Computed values

- V6Cu7Al (0 0 1) surface (space group C2/m, No. 12): RPBE adsorption energy of atomic oxygen at the GGA-RPBE level -0.19 eV, CO adsorption energy (RPBE) -0.72 eV, ΔE(*O) − ΔE(*CO) (GGA-RPBE) 0.53 eV
- Cd3S2Te (space group P-3m1, No. 164): HSE06 calculated band gap 0.00 eV
- YSc2S3 (10-10) surface (space group P-3m1, No. 164), 12.9 Å slab: LDA calculated band gap 0.00 eV
- Ge3Se2Te (space group P3m1): r2SCAN+rVV10 K0 39 GPa
- VWFe2 (space group P4/mmm, No. 123): r²SCAN shear modulus G 88.8 GPa, Young's modulus 229 GPa, Poisson's coefficient ν 0.29, crystal density 10.9 g/cm³, bulk modulus of elasticity 179 GPa, universal anisotropic index 0.09
- ordered MgGeP0.5As1.5 (space group C2, No. 5): MACE-MPA-0+D3(BJ) (machine-learned potential) enthalpy of formation -0.24 eV/atom
- CaMgAg4 (space group F-43m, No. 216): HSE06 (remark: doubtful: it includes the strain energy of another functional's geometry) enthalpy of formation -0.19 eV/atom
- CeAcN2I (space group P21/m, No. 11): r2SCAN+rVV10 mh* along b 0.90 mₑ, m* of holes at 2° from the c-axis 2.5 mₑ
- P6/mmm LaZn5(10-10) on Immm LiC(011): r2SCAN+rVV10 minimum interfacial distance 1.99 Å, interfacial dipole energy 1.41 eV
- Cu5In (space group P-62m, No. 189): r²SCAN calculated band gap 0.00 eV
- Zr4AlC3 (space group P63/mmc, No. 194): r2SCAN+rVV10 enthalpy of formation -0.91 eV/atom
- Cs2LiMn(CN)6 (space group Fm-3m, No. 225): r2SCAN shifted to the HSE06 gap long-wavelength refractive index 1.66, high-frequency dielectric constant 2.75, index of refraction n for 589 nm light 1.68, energy at which direct absorption first reaches 1 per micrometre 4.77 eV, calculated absorption threshold measured from the band-gap energy 2.24 eV, energy at which direct absorption first reaches 10 per micrometre 4.81 eV
- La2PtAu (space group R3m, No. 160): PBEsol frequency of the lowest Γ-point optical mode (negative values denote imaginary frequencies) 68.80 cm^-1, phonon-induced electrical resistivity parallel to the basal plane at 300 K 31.10 micro-ohm cm, phonon-induced electrical resistivity in the c direction at 300 K 39.07 micro-ohm cm, dimensionless electron–phonon coupling λel-ph 0.288, electron MFP at 300 K 7.542 nm
- 2H-WSe2, cobalt interstitial defect (Co_{i}): r2SCAN+rVV10 with HSE06 band edges photoluminescence linewidth at 300 K for recombination of a valence-band hole with the defect in charge state 0 0.23 eV
- YZr3N4 (space group Pm-3m, No. 221): r²SCAN √⟨v_F²⟩ 9.61 10⁵ m/s, plasma frequency along the a axis 7.27 eV, b-axis plasma frequency 7.27 eV, ωp (E ∥ c) 7.27 eV
- FeMn2Te4 (space group C2/m): PET-OMat-S (machine-learned potential) (remark: without LO-TO splitting) highest Γ-point phonon frequency 192 cm^-1
- NaAlSi (space group P4/nmm, No. 129), conduction-band electrons: HSE06 with spin–orbit coupling thermoelectric power at 600 K and a carrier density of 1e+18 cm⁻³ 53 μV/K, thermoelectric power at 600 K and a carrier density of 1e+19 cm⁻³ 52 μV/K, thermoelectric power at 600 K and a carrier density of 1e+20 cm⁻³ 43 μV/K, thermoelectric power at 600 K and a carrier density of 1e+21 cm⁻³ -41 μV/K
- 3R-MoSeS (space group R3m, No. 160), vacancy on the molybdenum sublattice (VMo): r2SCAN+rVV10 with HSE06 band edges (remark: further charges may be stable) (−/0) thermodynamic transition level above the valence band edge 0.35 eV, (−/0) thermodynamic transition level below the conduction band edge 1.01 eV, (2−/−) thermodynamic transition level above the valence band edge 0.73 eV, (2−/−) thermodynamic transition level below the conduction band edge 0.64 eV, (3−/2−) thermodynamic transition level above the valence band edge 1.15 eV, (3−/2−) thermodynamic transition level below the conduction band edge 0.22 eV
- ordered Si0.5Ge0.5 (space group Pmma, No. 51), +1.5% (010) biaxial strain: revM11 calculated Eg^dir 4.885 eV
- amorphous Ge23Sb11Se42S24: r2SCAN+rVV10 (remark: a learned potential made the glass) ⟨Z*⟩ of Ge 2.57 e, ⟨Z*⟩ of S -1.56 e, ⟨Z*⟩ of Sb 2.74 e, ⟨Z*⟩ of Se -1.21 e
- Rb2Ca2NpO6 (space group C2/m, No. 12): r²SCAN separation of the two highest valence bands in the VBM spin channel 0.96 eV, splitting between the highest spin-up and highest spin-down valence states 0.82 eV
- ordered NaCl0.5Br0.5 (space group R-3m, No. 166): PBEsol static dielectric constant 6.3
- Y3Sc2Al3 (space group Immm, No. 71): r²SCAN yttrium 4d density of states at the Fermi energy per eV per yttrium atom 0.70, scandium 3d density of states at the Fermi energy per eV per scandium atom 0.88, aluminum 3p density of states at the Fermi energy per eV per aluminum atom 0.26
- Na3PaSn2Te6 (space group C2/m): r2SCAN+rVV10 principal EFG component Vzz at the Pa site 8.42 ×10²¹ V/m², electric field gradient asymmetry η at the protactinium nucleus 0.05, principal EFG component Vzz at the Sn site -1.46 ×10²¹ V/m², electric field gradient asymmetry η at the tin nucleus 0.16
- langasite-type Sr3Ga3NbSi2O14: r²SCAN silicon 3p occupation number per atom 0.9, DOS-weighted average of E − E_VBM over occupied Si 3p states -3.48 eV, oxygen 2p occupation number per atom 5.1, DOS-weighted average of E − E_VBM over occupied O 2p states -1.87 eV
- NiB2O4 (space group C2/c, No. 15): r2SCAN+U largest local spin moment inside an integration sphere 1.71 μ_B
- Ba2BiVN4 (space group P4mm, No. 99): r²SCAN unit cell dimension a 4.063 Å, lattice constant c 8.743 Å, crystal density 6.795 g/cm³, mean NN distance 2.225 Å, shortest bond length from Bi to its first coordination sphere 2.280 Å, longest Bi bond length in the first coordination shell 2.408 Å
- TlMn(PO4)2 (space group R-3): r2SCAN+U net magnetization 0.22 T, spin polarisation at the Fermi level -52 %
- Ca2LuNbO6 (space group P21/c, No. 14): GW (G0W0@r2SCAN) Z(CBM) 0.80
- ScGe2 (space group Cmcm, No. 63): the RPA on formation and cohesion (on r2SCAN's orbitals) formation energy from exact exchange plus RPA correlation (EXX+RPA) -0.53 eV/atom, RPA cohesive energy 4.42 eV/atom
- V5WRu2 (space group I4/mmm, No. 139): r²SCAN enthalpy of formation -0.30 eV/atom
- Cd(SH)Cl (space group Pmn21, No. 31): r²SCAN chlorine 3p occupation number per atom 5.7, DOS-weighted average of E − E_VBM over occupied Cl 3p states -2.43 eV